1. Co$_2$InGa in P4/mmm: DFT (r2SCAN) resistivity times mean free path along worst axis 20.7 ×10⁻¹⁶ Ω m²